When CLYC (CLYC) is calculated with r2SCAN+rVV10, the shear modulus is 14.6 GPa, the Young's modulus is 37.0 GPa, the Poisson ratio is 0.27, the density is 3.40 g/cm³, the hydrostatic bulk modulus is 26.3 GPa and the universal anisotropy index is 0.12. In the lab, it shows a density of 3.31 g/cm³.